Calculated properties

formula & space group & theory & DMC atomization energy per atom [eV per atom] & measured \\
\hline
Mg$_3$SrSi$_4$O$_{12}$ & C2, No. 5 & diffusion Monte Carlo on cohesion (with LDA's fixed nodes) & 6.075 & - \\
Ba$_5$As$_2$O$_2$ & Ima2, No. 46 & diffusion Monte Carlo on cohesion (with LDA's fixed nodes) & 4.21 & - \\
arsenolite (arsenic trioxide) & - & diffusion Monte Carlo on cohesion (with LDA's fixed nodes) & 4.10 & cohesive energy = 4.1007 eV per atom (arsenolite, 0 K) \\